Calculated properties

rVV10 run on CeNaP2Se6 in P21/c, no. 14 (remark: in its own antiferromagnetic order) finished: total magnetic moment = 0.00 μB per formula unit
r2SCAN meta-GGA run on Ir6GdB3 in Pm, no. 6 finished: total magnetic moment = 7.04 μB per formula unit